r2SCAN gives Ba2Ca8Mg in No. 123 a states at the Fermi level of 0.92 per eV per atom.
r2SCAN+U gives V3W2O12 in No. 60 a states at the Fermi level of 0.15 per eV per atom.